compound  symmetry  case  observed  method  result
monoclinic Ag8Cd2GdLiS8Se8Sn4  C2, #5  -  -  DFT-HSE06  computed bandgap 1.25 eV
BaTeO4  P21/c  -  -  DFT-r2SCAN  r.m.s. amplitude of vibration of oxygen parallel to the a axis at 298 K 0.110 Å; root-mean-square displacement of oxygen atoms along b at 298 K 0.106 Å; rms displacement of O along c at 298 K 0.108 Å
monoclinic Ba3In2Sn4  C2/m, #12  -  -  DFT-HSE06  computed Eg (with SOC) 0.00 eV
trigonal NZr4  P-3m1, #164  -  -  DFT-r2SCAN  mean atomic volume 19.2 Å³/atom
cubic BeCd3Te4  P-43m, #215  -  -  r2SCAN + SOC  intrinsic carrier concentration at 900 K 2.4e+15 per cm³
orthorhombic BaNi  Cmcm, #63  -  -  DFT-r2SCAN  Vzz(Ba) -5.97 ×10²¹ V/m²; EFG asymmetry (Ba) 0.32; abs(CQ) for Ba 34.0 MHz; highest-frequency Ba NQR line 17.3 MHz; Vzz(Ni) -1.50 ×10²¹ V/m²; EFG asymmetry (Ni) 0.66
hexagonal CuGdO2  P6_3/mmc, #194  at a temperature of 300 K  -  DFT-r2SCAN  intragrain lattice thermal conductivity along a for a grain size of 100 nm 7.0 W m⁻¹ K⁻¹; b-axis κph within one 100 nm crystallite 7.0 W m⁻¹ K⁻¹; single-grain lattice thermal conductivity κl (c axis, 100 nm grain) 7.5 W m⁻¹ K⁻¹
monoclinic IrSr4Zn  C2/c, #15  -  -  DFT-r2SCAN  Sr 4d PDOS at EF (states/eV/Sr atom) 0.56; Ir 5d PDOS at EF (states/eV/Ir atom) 0.24; Zn 3d PDOS at EF (states/eV/Zn atom) 0.003
BiF3  Cmcm  -  BiF3 (phase not stated): cohesive energy = 3.47 eV per atom (heats of formation), density = 7.9 g/cm³, formation enthalpy = -900 kJ/mol (298 K)  r2SCAN+rVV10  energy above the convex hull 54 meV/atom; E_coh 3.92 eV/atom; D_calc 8.58 g/cc; formation energy with SOC -2.466 eV/atom
orthorhombic Cl2I2PdRb2  Pmm2, #25  -  -  r2SCAN + SOC  hole-band spin splitting 0.00 meV; VB spin-splitting coefficient α 0.08 eV Å; spin-splitting energy ΔE (CB) 0.00 meV
LaAu2Si2  I4/mmm  -  -  DFT-r2SCAN  transition temperature Tc calculated with μ* set to 0.10 0.22 K; transition temperature Tc calculated with μ* set to 0.16 0.00 K
C13H19N3O2  P21  -  -  r2SCAN+rVV10  energy above the convex hull 222 meV/atom; E_coh 4.58 eV/atom; D_calc 1.34 g/cc